Calculated properties

1T-SnSe2 (P-3m1, trigonal)
functional: LDA
volume of the unit cell (3 atoms): 73.56 Å³

Na2Li2OTe (R3m)
functional: PBEsol
volume of the unit cell (hexagonal axes, 18 atoms): 341.2 Å³
volume per atom: 18.96 Å³

tetragonal calcium platinum palladium germanide CaPtPdGe2 (I-4m2, tetragonal)
functional: PET-OMat-S (machine-learned potential)
volume of the unit cell: 193.6 Å³
number of formula units Z: 2

orthorhombic Sb2S3 (Pnma, orthorhombic)
functional: PET-MAD-S 1.6+D3(BJ) (machine-learned potential)
volume of the unit cell (20 atoms): 490.2 Å³

hexagonal copper selenide CuSe (P6_3/mmc, hexagonal)
functional: PBE
volume of the unit cell: 69.18 Å³
number of formula units Z: 2

cubic Mo6NiGa intermetallic (Pm-3, cubic)
functional: PBEsol
volume of the unit cell (8 atoms): 116.1 Å³

orthorhombic lanthanum aluminum silicide La2AlSi2 (Pbam, orthorhombic)
functional: r2SCAN
volume of the unit cell: 483.4 Å³
number of atoms in the cell: 20
volume per atom: 24.17 Å³

tetragonal ScMgSn2 intermetallic (I4/mmm, tetragonal)
functional: r2SCAN
volume of the unit cell: 180.8 Å³
number of formula units Z: 2

tetragonal magnesium tin zinc oxide Mg2SnZnO4 (I4mm, tetragonal)
functional: PBEsol
volume of the unit cell (16 atoms): 186.0 Å³

tetragonal tin germanide SnGe3 (P-4m2, tetragonal)
functional: GFN1-xTB (tight binding)
volume of the unit cell: 104.3 Å³
number of formula units Z: 1

orthorhombic AlNbRu4Co2 intermetallic (Pmm2, orthorhombic)
functional: SevenNet-0 (machine-learned potential)
remark: doubtful: it relaxed to a cell whose proportions differ from the given one's by over 8%
volume of the unit cell: 109.1 Å³
number of atoms in the cell: 8
volume per atom: 13.64 Å³

triclinic WTe8Se7O32 (P1, triclinic)
functional: r2SCAN
volume of the unit cell (Z = 1): 771.4 Å³

2H-AlP
functional: PET-OMat-S (machine-learned potential)
volume of the unit cell (Z = 2): 83.54 Å³

B1 KCl
functional: PBEsol
volume of the unit cell (Z = 4): 243.8 Å³
volume per atom: 30.47 Å³

monoclinic LuScCF2 (C2/m, monoclinic)
functional: HSE06+D3(BJ)
volume of the unit cell (Z = 4): 271.2 Å³

Ba4PTe2Br (I4/mmm)
functional: PET-OMAD-S+D3(BJ) (machine-learned potential)
volume of the unit cell (16 atoms): 602.2 Å³
volume per atom: 37.64 Å³